Computed values

O8 V3 Zn1 (Iba2); r2SCAN+U; bulk/shear modulus ratio: 2.66; P-wave velocity V_P: 6.85 km/s; shear sound velocity: 3.43 km/s; mean acoustic wave velocity: 3.84 km/s; T_Debye: 495 K; minimum lattice thermal conductivity κ_min: 1.4 W/m-K
InAs/Zn0.625Cd0.375S0.0625Se0.625Te0.3125 on InAs(110); HSE06 + SOC; barrier height for holes going from the first layer to the second layer: 0.434 eV; calculated E_g(first layer): 0.300 eV; calculated E_g(second layer): 1.30 eV